r²SCAN gives monoclinic Li3Mg(CO3)(PO4) [No. 4] an avg. Bader charge (Li) of 0.91 e, an avg. Bader charge (Mg) of 1.77 e, an avg. Bader charge (C) of 2.36 e, an avg. Bader charge (P) of 3.88 e and an avg. Bader charge (O) of -1.54 e.
HSE predicts that monoclinic C6H6BClO2 [No. 14] has a calculated min. direct gap of 4.71 eV and a calculated band gap including spin-orbit coupling of 4.71 eV.